According to DFT-r2SCAN, PdPt5B3 (C2/m) has a Re ε$_r$ at 633 nm wavelength of 4.9 and an imaginary part of the dielectric function at 633 nm of 16.
According to DFT-r2SCAN, Ni$_6$ZrGe$_6$ (P6/mmm) has a Re ε$_r$ at 633 nm wavelength of 6.1 and an imaginary part of the dielectric function at 633 nm of 24.
At the r2SCAN+rVV10 level, GaBaAs (C2/m) shows a Re ε$_r$ at 633 nm wavelength of 11 and an imaginary part of the dielectric function at 633 nm of 7.1.
At the DFT-r2SCAN level, Co$_6$VSi (P4/mmm) shows a Re ε$_r$ at 633 nm wavelength of -6.3 and an imaginary part of the dielectric function at 633 nm of 34.
At the DFT-r2SCAN level, PtPd$_2$Ti (P4/mmm) shows a Re ε$_r$ at 633 nm wavelength of 6.8 and an imaginary part of the dielectric function at 633 nm of 49.
According to DFT-r2SCAN, GaAg$_3$La$_2$ (Imm2) has a Re ε$_r$ at 633 nm wavelength of -5.3 and an imaginary part of the dielectric function at 633 nm of 14.
At the DFT-r2SCAN level, ZrYP$_2$ (P4/mmm) shows a Re ε$_r$ at 633 nm wavelength of 4.2 and an imaginary part of the dielectric function at 633 nm of 7.7.
At the DFT-r2SCAN level, InZnMg$_2$Ba (I4mm) shows a Re ε$_r$ at 633 nm wavelength of -8.0 and an imaginary part of the dielectric function at 633 nm of 18.